{"formula": "Pb3(AsO4)2", "sg": "C2/c", "xc": "r2SCANh", "unit-cell volume [Å³]": 799.8, "number of atoms in the cell": 52}
{"formula": "NbVMoAl", "sg": "#40", "xc": "PET-OMAD-S (machine-learned potential)", "unit-cell volume [Å³]": 242.5, "number of formula units Z": 4}
{"formula": "SiTe", "sg": "#216", "xc": "r2SCAN+rVV10", "unit-cell volume (Z = 4) [Å³]": 273.5}
{"formula": "Ba₃Bi₂TeO₉", "sg": "#165", "xc": "DFT-LDA", "unit-cell volume [Å³]": 473.1, "number of atoms in the cell": 30}
{"formula": "LiPbLaSe3", "sg": "P21/m", "xc": "r2SCAN+rVV10", "unit-cell volume [Å³]": 325.3, "number of atoms in the cell": 12, "volume per atom [Å³]": 27.11}
{"formula": "Ge₃N₄", "sg": "#220", "xc": "DFT-LDA", "unit-cell volume [Å³]": 312.6, "number of atoms in the cell": 28}
{"formula": "NbNBr₂", "sg": "#100", "xc": "r2SCAN+rVV10", "unit-cell volume (8 atoms) [Å³]": 204.0}
{"formula": "Bi₂AlGaO₆", "sg": "#8", "xc": "DFT (r2SCAN)", "unit-cell volume (20 atoms) [Å³]": 249.9}
{"formula": "Na4CdP2", "sg": "Cc", "xc": "DFT (r2SCAN)", "unit-cell volume (28 atoms) [Å³]": 593.3}
{"formula": "AgTlGeCl₆", "sg": "#149", "xc": "DFT (PBEsol)", "unit-cell volume (9 atoms) [Å³]": 251.8}
{"formula": "CsAgSiO₃", "sg": "#12", "xc": "DFT (r2SCAN)", "unit-cell volume [Å³]": 518.2, "number of atoms in the cell": 24}
{"formula": "SeO₂", "sg": "#92", "xc": "PET-OMat-S (machine-learned potential)", "unit-cell volume [Å³]": 195.3, "number of atoms in the cell": 12, "volume per atom [Å³]": 16.28}
{"formula": "TlGdP2Se6", "sg": "P21", "xc": "r2SCAN+rVV10", "unit-cell volume (20 atoms) [Å³]": 521.4}
{"formula": "tetragonal U₃Si", "xc": "rev-vdW-DF2", "unit-cell volume (Z = 4) [Å³]": 304.6, "volume per atom [Å³]": 19.04}
{"formula": "Ti₂N₂O", "sg": "#36", "xc": "DFT (r2SCAN)", "unit-cell volume [Å³]": 328.7, "number of formula units Z": 4, "volume per atom [Å³]": 16.44}
{"formula": "ThZrBi", "sg": "#139", "xc": "r2SCAN+rVV10", "unit-cell volume (12 atoms) [Å³]": 336.1}
{"formula": "Sr₂RhZn", "sg": "#11", "xc": "DFT (r2SCAN)", "unit-cell volume [Å³]": 226.5, "number of formula units Z": 2}
{"formula": "Cs₅At₂Cl₃", "sg": "#12", "xc": "r2SCAN+rVV10", "unit-cell volume (Z = 2) [Å³]": 986.4, "volume per atom [Å³]": 49.32}
{"formula": "CuSnF₆", "sg": "#2", "xc": "hybrid DFT (HSE06)", "unit-cell volume (Z = 1) [Å³]": 115.2}
{"formula": "Zr₂O₃", "sg": "#137", "xc": "DFT (PBE)", "unit-cell volume [Å³]": 114.2, "number of atoms in the cell": 10, "volume per atom [Å³]": 11.42}
{"formula": "W2IrRh", "sg": "P4/mmm", "xc": "BEEF-vdW", "unit-cell volume [Å³]": 60.62, "number of atoms in the cell": 4}
{"formula": "Sc2Zn2Sn", "sg": "Cmmm", "xc": "DFT (r2SCAN)", "unit-cell volume [Å³]": 191.3, "number of formula units Z": 2}
{"formula": "PrCd₂", "sg": "#191", "xc": "DFT (PBEsol)", "unit-cell volume (Z = 1) [Å³]": 69.11}
{"formula": "Zr2TiSn", "sg": "P4/mmm", "xc": "DFT (r2SCAN)", "unit-cell volume [Å³]": 85.20, "number of formula units Z": 1, "volume per atom [Å³]": 21.30}